First-principles data

monoclinic lanthanum oxyorthosilicate (1 0 -1) in P21/c, O termination above 2 O / r2SCAN / surface energy 0.77 J/m²
tetragonal nickel(II) telluride in I4/m / SevenNet-l3i5 (machine-learned potential) / bulk modulus 77 GPa; vs measured: NiTe (P63/mmc): bulk modulus = 103 GPa
FeNi2AuN in P4/mmm / r2SCAN / mean Bader charge (Fe) 1.02 e / mean Bader charge (Ni) 0.50 e / mean Bader charge (Au) -0.68 e / mean Bader charge (N) -1.33 e
Ni2Si on GaP(001) / r2SCAN with HSE06 band edges (remark: this method failed a lab check: a barrier's change between two contacts on one III–V crystal; this method failed a lab check: a barrier's change between two nitrides or other such compounds on Si or Ge) / electron barrier 1.27 eV / hole barrier 0.97 eV
orthorhombic Mn13Pd7Ga in Imm2 / r2SCAN / bulk modulus 116 GPa
amorphous Zr91La9 oxide / r2SCAN+rVV10 (remark: a learned potential made the glass; this method failed its lab check; its conductivities tend to be low) / Allen-Feldman thermal conductivity (600 K) 1.17 W/(m K)
CdZn2S2Se in I-4m2, at 1 GPa / HSEsol / theoretical band gap 2.33 eV
TiCo2Ga5 in I4/mmm / r2SCAN / states at the Fermi level per eV per atom of its element (Ti 3d) 1.23 / states at the Fermi level per eV per atom of its element (Co 3d) 0.84 / states at the Fermi level per eV per atom of its element (Ga 4s) 0.015 / states at the Fermi level per eV per atom of its element (Ga 4p) 0.13
cubic SrYMgIn in F-43m / r2SCAN / unscreened plasma energy of free electrons 2.91 eV / lowest plasmon 10.27 eV / plasmonic quality −ε1/ε2 at 633 nm 0.25 / sunlight absorbed by an opaque piece 43 % / daylight through a 10 nm film 26 % / mean interband ε2 from 800 to 2500 nm 33
monoclinic La3Pt8Sn3 in C2/m / r2SCAN / mean Bader charge (La) 1.71 e / mean Bader charge (Pt) -0.91 e / mean Bader charge (Sn) 0.73 e
cubic LiSr2RhO6 in Fm-3m / HSE06 / theoretical gap of one spin 4.87 eV
monoclinic Li3Zn2SbO6 in C2/m, antisite Li on the Zn sublattice, in the growth that favours it most / r2SCAN with HSE06 band edges (remark: further charges may be stable) / formation energy with Fermi level at valence band top (charge +1) 1.38 eV / formation energy with Fermi level at valence band top (charge 0) 0.86 eV / formation energy with Fermi level at valence band top (charge -1) 1.90 eV
rhombohedral Zn2FeRh3O8 in R-3m, at 600 K / r2SCAN+U / lattice thermal conductivity (a) 15 W/(m K) / lattice thermal conductivity (b) 15 W/(m K) / lattice thermal conductivity (c) 12 W/(m K)
La3Co2Sn3 in C2/m / r2SCAN / elastic constant (C11) 92.8 GPa / elastic constant (C12) 55.6 GPa / elastic constant (C13) 22.1 GPa / elastic constant (C22) 135 GPa / elastic constant (C23) 47.4 GPa / elastic constant (C33) 111 GPa
bixbyite scandia, interstitial Fe diffusion, +1 charge state, unpaired electrons: 3 / r2SCAN (remark: this method missed its lab check) / migration barrier (in all three dimensions) 1.28 eV
amorphous niobium silicon oxide (Si/(Nb+Si) = 0.45) / r2SCAN+rVV10 (remark: a learned potential made the glass; the cells have voids) / Cahill-Pohl minimum thermal conductivity at 300 K 0.83 W/(m K) / Cahill-Pohl minimum thermal conductivity at high temperature 0.91 W/(m K) / longitudinal speed of sound 4.67 km/s / transverse speed of sound 2.72 km/s
stannite-type Cu2HgSiTe4, Si-site vacancy / r2SCAN+rVV10 with HSE06 band edges / unpaired electrons (charge -2) 2 / unpaired electrons (charge -3) 1
tetragonal Tb2Au2In in P4/mbm / r2SCAN (remark: 4f levels left out) / theoretical band gap with spin-orbit coupling 0.00 eV
hexagonal Sc2CdN in P63/mmc / r2SCAN / mean surface energy of the equilibrium shape 1.25 J/m² / share of the equilibrium shape on its main form of face 41 % / flatness of the equilibrium shape 1 / elongation of the equilibrium shape 1.12 / sphericity of the equilibrium shape 0.93 / formation energy of a 5 nm particle -0.995 eV per atom
tetragonal Ag5(PO4)Se in P4/nmm / r2SCAN with spin–orbit coupling (remark: The undoped crystal's own electrons and holes change the coefficient by 10 μV/K or more up to 10¹⁸ per cm³ at 600 K and up to 10¹⁹ at 900 K, and the second set's often at heavier doping and lower temperature too. Those values hang on the gap, and on giving electrons and holes the same relaxation time. r2SCAN usually makes a gap too narrow. HSE06 gives these bands a gap of 1.34 eV) / undoped Seebeck coefficient (a, 600 K) -76 μV/K / undoped Seebeck coefficient (a, 900 K) -28 μV/K / undoped Seebeck coefficient (c, 600 K) -360 μV/K / undoped Seebeck coefficient (c, 900 K) -275 μV/K
amorphous indium silicon zinc oxide (Si/(In+Si+Zn) = 0.3, Zn/(In+Si+Zn) = 0.2) / r2SCAN+rVV10 (remark: a learned potential made the glass) / harmonic heat capacity (100 K) 0.197 J/(g K) / harmonic heat capacity (150 K) 0.284 J/(g K) / harmonic heat capacity (200 K) 0.352 J/(g K) / harmonic heat capacity (250 K) 0.404 J/(g K) / harmonic heat capacity (300 K) 0.443 J/(g K) / harmonic heat capacity (400 K) 0.498 J/(g K)
monoclinic calcium copper selenite in C2/c / r2SCAN / electron mass (along b) 14 m_e
Cd3Zn8 in C2/m / WC / density of states within about 0.4 eV of the Fermi level 0.280 states/eV per atom
monoclinic SbO2IF8 in P21/c, at 6 GPa / DD-PBE0 / theoretical band gap 6.98 eV